Computed values

Q: What does r2SCAN meta-GGA give for Sc₅Ru₃ (#123)?
A: The reflectance dip wavelength is 500 nm and the minimum reflectance of the dip is 39 %.

Task: estimate the r2SCAN meta-GGA result for MgTa₂O₆ (#60).
Answer: C11 241 GPa, C12 113 GPa, C13 119 GPa, C22 235 GPa, C23 86.4 GPa and C33 296 GPa

Task: estimate the r2SCAN meta-GGA result for a (131) slab of Ti₃SnO (#63).
Answer: surface energy per unit area 1.44 J/m^2

Task: estimate the PBEsol+DMFT result for SrNi2Si2 (I4/mmm).
Answer: largest long-lived d-shell local moment in the paramagnetic state 0.057 Bohr magnetons, largest instantaneous d-shell moment m_inst 0.971 Bohr magnetons and quasiparticle mass enhancement 1.152

Task: estimate the r2SCAN meta-GGA result for Sr2YAlS5 (Cmc21).
Answer: index of refraction for a-polarized light 2.237, n (E ∥ b) 2.192 and n (E ∥ c) 2.172

Q: What does r²SCAN with hybrid band edges give for the a-B₂Hf₂O₇/InP interface (remark: a learned potential made the glass; this method failed its lab check)?
A: The conduction band offset (B₂Hf₂O₇ relative to InP) is 3.438 eV and the valence band offset (barrier for holes) is 2.556 eV.

Q: What does r2SCAN meta-GGA give for a Cd atom occupying a Cu lattice site (Cd_{Cu}) in Cu₂GaAlTe₄ (#121) (1 in 8)?
A: The unit-cell parameter a is 6.135 Å, the c-axis lattice parameter is 12.01 Å, the average distance from the dopant site to its 4 nearest neighbors is 2.796 Å and the change in average atomic volume is 3.160 %.

Task: estimate the revTPSS result for Ta₂Zn₃Al₃ (#47) (remark: doubtful: it includes the strain energy of another functional's geometry).
Answer: ΔE_f -0.19 eV atom⁻¹

Task: estimate the r²SCAN+rVV10 result for Cs₂SnAs₂Se₉ (#4).
Answer: computed minimum vertical band gap in the presence of SOC 1.03 eV

Task: estimate the r2SCAN meta-GGA result for La₂Pt₅Ga₄ (#69).
Answer: DOS at the Fermi level (SOC included) 0.44 per eV per atom

Q: What does r2SCAN meta-GGA give for HfZrNbAu (#99)?
A: The ΔE_f is -0.29 eV atom⁻¹.

Task: estimate the r2SCAN meta-GGA result for V₈Ni (#139).
Answer: B_0 200 GPa

Q: What does r²SCAN + SOC give for free holes in cubic perovskite RbMgF₃?
A: The Seebeck coefficient α for a doping density of 1e+18/cm³ at 600 K is 885 μV K⁻¹, the Seebeck coefficient α for a doping density of 1e+19/cm³ at 600 K is 687 μV K⁻¹, the Seebeck coefficient α for a doping density of 1e+20/cm³ at 600 K is 488 μV K⁻¹ and the Seebeck coefficient α for a doping density of 1e+21/cm³ at 600 K is 292 μV K⁻¹.

Task: estimate the r2SCAN meta-GGA result for Y2Co2AlSn3 (Cm).
Answer: ε_1 at 633 nm 6.3 and ε_2 at 633 nm 22

Task: estimate the r2SCAN meta-GGA result for BaPdGa₂Ge (#107).
Answer: per-atom electron population of the occupied Ba(5p) states 5.9, centre of gravity of the occupied Ba 5p states with respect to the Fermi energy -13.35 eV, per-atom electron population of the occupied Pd(4d) states 9.3, centre of gravity of the occupied Pd 4d states with respect to the Fermi energy -3.27 eV, per-atom electron population of the occupied Ga(4s) states 1.3 and centre of gravity of the occupied Ga 4s states with respect to the Fermi energy -5.94 eV

Q: What does r2SCAN meta-GGA give for Zr₂Cu₃Zn₄ (#69)?
A: The electronic density of states at the Fermi level N(E_F) is 0.57 per eV per atom.